First-principles data

a film of rhombohedral LaAlO3(10-14) (distorted by relaxation) on tetragonal IrO2(100) was studied in r²SCAN+rVV10 (remark: an idealized interface; this method failed its lab check), where its inverse interfacial capacitance density including ionic relaxation equals 1.6 m²/F and its static EOT adder with relaxed ions equals 0.6 Å.